{"formula": "ordered Ga0.25Al0.75N", "sg": "P-4m2", "case": "(001)-plane biaxial strain: -1.2%", "xc": "rSCAN", "atomic volume [Å3/atom]": 10.5}
{"formula": "MgO5RhSr2", "sg": "Cmc21", "xc": "r2SCAN meta-GGA", "energy separation between the spin-up and spin-down valence band maxima [eV]": 0.11, "onset of opposite-spin states above the bottom of the conduction band [eV]": 1.20}